First-principles data

Sr2Pd3GaSn4 (P-4m2) was studied in r²SCAN, where its R at λ = 450 nm equals 44 %, its R at λ = 550 nm equals 58 %, its R at λ = 633 nm equals 63 % and its R at λ = 650 nm equals 63 %.

Fe6CoNi (R-3m) was studied in r²SCAN, where its R at λ = 450 nm equals 56 %, its R at λ = 550 nm equals 59 %, its R at λ = 633 nm equals 57 % and its R at λ = 650 nm equals 58 %.

Within r²SCAN, LaPd5Al2 (Immm) is found to have a R at λ = 450 nm of 59 %, a R at λ = 550 nm of 57 %, a R at λ = 633 nm of 56 % and a R at λ = 650 nm of 57 %.

Within r²SCAN, Ba2Rh2Zn (Immm) is found to have a R at λ = 450 nm of 47 %, a R at λ = 550 nm of 45 %, a R at λ = 633 nm of 49 % and a R at λ = 650 nm of 50 %.

Within r²SCAN+rVV10, holmium antimonide (Fm-3m) is found to have a R at λ = 450 nm of 38 %, a R at λ = 550 nm of 38 %, a R at λ = 633 nm of 39 % and a R at λ = 650 nm of 39 %.

Ag5AuSe4 (C2/m) was studied in r²SCAN, where its R at λ = 450 nm equals 33 %, its R at λ = 550 nm equals 30 %, its R at λ = 633 nm equals 38 % and its R at λ = 650 nm equals 39 %.

Mo4Co3 (P6/mmm) was studied in r²SCAN, where its R at λ = 450 nm equals 59 %, its R at λ = 550 nm equals 63 %, its R at λ = 633 nm equals 67 % and its R at λ = 650 nm equals 67 %.

Within r²SCAN, Mg2TcGa3 (R-3m) is found to have a R at λ = 450 nm of 46 %, a R at λ = 550 nm of 44 %, a R at λ = 633 nm of 45 % and a R at λ = 650 nm of 46 %.

Within r²SCAN, TaZn2 (Fd-3m) is found to have a R at λ = 450 nm of 44 %, a R at λ = 550 nm of 51 %, a R at λ = 633 nm of 51 % and a R at λ = 650 nm of 52 %.

Chevrel-phase NdMo6S8 was studied in r²SCAN, where its R at λ = 450 nm equals 41 %, its R at λ = 550 nm equals 44 %, its R at λ = 633 nm equals 44 % and its R at λ = 650 nm equals 44 %.

Within r²SCAN, FePt3 (P6_3/mmc) is found to have a R at λ = 450 nm of 65 %, a R at λ = 550 nm of 68 %, a R at λ = 633 nm of 68 % and a R at λ = 650 nm of 68 %.

Within r²SCAN, pentlandite-type Co8RhS8 is found to have a R at λ = 450 nm of 61 %, a R at λ = 550 nm of 58 %, a R at λ = 633 nm of 55 % and a R at λ = 650 nm of 54 %.

Within r²SCAN, La8Al (I4/mmm) is found to have a R at λ = 450 nm of 74 %, a R at λ = 550 nm of 74 %, a R at λ = 633 nm of 73 % and a R at λ = 650 nm of 73 %.

TiRhPdGe (I-4m2) was studied in r²SCAN, where its R at λ = 450 nm equals 53 %, its R at λ = 550 nm equals 54 %, its R at λ = 633 nm equals 52 % and its R at λ = 650 nm equals 52 %.

Sc2Pt2Ga (Immm) was studied in r²SCAN, where its R at λ = 450 nm equals 39 %, its R at λ = 550 nm equals 40 %, its R at λ = 633 nm equals 49 % and its R at λ = 650 nm equals 50 %.

Within r²SCAN, LaScPd5Si2 (P4/mmm) is found to have a R at λ = 450 nm of 44 %, a R at λ = 550 nm of 61 %, a R at λ = 633 nm of 60 % and a R at λ = 650 nm of 59 %.

Within r²SCAN, Pd3Sn2Ge (P2_1/m) is found to have a R at λ = 450 nm of 59 %, a R at λ = 550 nm of 65 %, a R at λ = 633 nm of 65 % and a R at λ = 650 nm of 65 %.

Within r²SCAN, PtSn2 (P2_1/c) is found to have a R at λ = 450 nm of 59 %, a R at λ = 550 nm of 51 %, a R at λ = 633 nm of 48 % and a R at λ = 650 nm of 49 %.

Within r²SCAN, Ta14NbSn (Cmmm) is found to have a R at λ = 450 nm of 45 %, a R at λ = 550 nm of 49 %, a R at λ = 633 nm of 57 % and a R at λ = 650 nm of 58 %.

Ba2Ga3Ge5 (P-4m2) was studied in r²SCAN, where its R at λ = 450 nm equals 61 %, its R at λ = 550 nm equals 58 %, its R at λ = 633 nm equals 58 % and its R at λ = 650 nm equals 58 %.

YPtCuGe2 (I-4m2) was studied in r²SCAN, where its R at λ = 450 nm equals 44 %, its R at λ = 550 nm equals 46 %, its R at λ = 633 nm equals 50 % and its R at λ = 650 nm equals 51 %.

Within r²SCAN, La3Ga2Ge4 (C2/m) is found to have a R at λ = 450 nm of 45 %, a R at λ = 550 nm of 48 %, a R at λ = 633 nm of 51 % and a R at λ = 650 nm of 51 %.

Within r²SCAN, Sr3Pd6As4P2 (Immm) is found to have a R at λ = 450 nm of 43 %, a R at λ = 550 nm of 45 %, a R at λ = 633 nm of 50 % and a R at λ = 650 nm of 49 %.

Within r²SCAN, NiZnSi (P4/nmm) is found to have a R at λ = 450 nm of 44 %, a R at λ = 550 nm of 46 %, a R at λ = 633 nm of 51 % and a R at λ = 650 nm of 53 %.